DFT results

TaMnCoIr (space group No. 47) by r2SCAN+SOC → orbital moments (spins along a, Co) 0.065 μB
Sr2IrAgC (space group No. 123) by r2SCAN → bulk modulus 70 GPa
AlPoBr (space group No. 14) by r2SCAN+rVV10 → rms displacement along one axis at 0 K (Al) 0.057 Å, rms displacement along one axis at 0 K (Po) 0.039 Å, rms displacement along one axis at 0 K (Br) 0.058 Å
Ac2RhSi3 (space group Fmmm) by r2SCAN → states at the Fermi level 0.28 per eV per atom
BaLaSe2F (space group No. 129) by r2SCAN+rVV10 (remark: without LO-TO splitting) → highest zone-center phonon 309 cm-1
ZrH2Cl3 (space group No. 194) by r2SCAN+rVV10 → states at the Fermi level 0.069 per eV per atom
Ba2ZnGe2O7 (space group No. 113), conduction-band electrons by HSE06+SOC → Seebeck coefficient at 900 K (doping 1e+18 per cm³) -517 μV/K, Seebeck coefficient at 900 K (doping 1e+19 per cm³) -321 μV/K, Seebeck coefficient at 900 K (doping 1e+20 per cm³) -143 μV/K
Cs2CaZn2S4 (space group No. 12) by r2SCAN+rVV10 → mean Bader basin volume (Cs) 35.5 Å³, mean Bader basin volume (Ca) 13.2 Å³, mean Bader basin volume (Zn) 13.1 Å³, mean Bader basin volume (S) 31.0 Å³
Th3Ga2S2 (space group No. 166) by r2SCAN → volume 23.0 Å³/atom
ScCo0.75Pt0.25Si (space group No. 62), disordered solid solution by r2SCAN → mean sizes of spin moments in atomic spheres (Co) 0.84 μB
Li2CN2 (space group I4/mmm), at 600 K by r2SCAN → median speed (heat carriers) 4.2 km/s
Mn3AlTe6 (space group Pm) by PBEsol → magnetic moment 0.97 μB/atom
SrCaY4O8 (space group No. 38), +2.4% biaxial strain in (001), no Poisson relaxation by r2SCAN → energy relative to the unstrained cell 13.84 meV/atom, mean in-plane stress, positive in tension 6.355 GPa
KCaCl3 (space group Cmcm) by r2SCAN+rVV10 → distance to the next valence band 0.01 eV
Gd4GeI6 (space group C2/c) by r2SCAN+rVV10 → magnetic moment 0.00 μB/atom
C12H10ClF3O3 (space group No. 2) by r2SCAN+rVV10 → calculated band gap 3.06 eV
β-gallium oxide, pair made of a zirconium-on-gallium substitution and a native oxygen interstitial (Zr_Ga–O_i) by PBE0 → binding energy (positive if they attract) (Zr_Ga(+1) + O_i(+1) → Zr_Ga–O_i(+2)) -0.13 eV, binding energy (positive if they attract) (Zr_Ga(+1) + O_i(0) → Zr_Ga–O_i(+1)) 0.45 eV, binding energy (positive if they attract) (Zr_Ga(+1) + O_i(-2) → Zr_Ga–O_i(-1)) 2.19 eV
Ag2Al2TeSe3 (space group No. 5), T/K = 300 by r2SCAN+rVV10 → lattice thermal conductivity (a) 0.68 W/(m K), lattice thermal conductivity (b) 0.72 W/(m K), lattice thermal conductivity (c) 0.79 W/(m K)
Cs2CaCl3F (space group No. 71) by r2SCAN+rVV10 → electrons per atom (filled shells, Cs 5p) 6.0, band centre from the valence band top (filled shells, Cs 5p) -5.69 eV, electrons per atom (filled shells, Cl 3p) 5.8, band centre from the valence band top (filled shells, Cl 3p) -0.59 eV, electrons per atom (filled shells, F 2p) 5.8, band centre from the valence band top (filled shells, F 2p) -1.69 eV
Y2FeCoSi2 (space group P-4m2), (001) surface, ending in Y over Si by r2SCAN → surface energy 0.75 J/m2
Sc7AsS5 (space group No. 63) by r2SCAN → field gradient Vzz (As) 9.07 ×10²¹ V/m², field gradient's asymmetry (As) 0.73, quadrupole coupling size (As) 68.2 MHz, highest NQR line (As) 37.0 MHz
Ba2NdRuO6 (space group No. 12) by r2SCAN shifted to the HSE06 gap (remark: 4f levels left out) → calculated onset above band gap 0.64 eV, onset of direct absorption at 10 per μm 3.08 eV, direct absorption at 589 nm 0.00 per μm, efficiency of an ideal solar cell 0.5 μm thick by direct absorption 5.2 %
(NH4)2NaVF6 (space group No. 12) by r2SCAN+U → effective density of valence states at 300 K 1.3e+21 per cm³, distance to the next valence band of its spin 0.02 eV
BaAlBO4 (space group No. 8) by HSE06 → calculated least direct gap 6.10 eV, calculated band gap with spin-orbit coupling 6.06 eV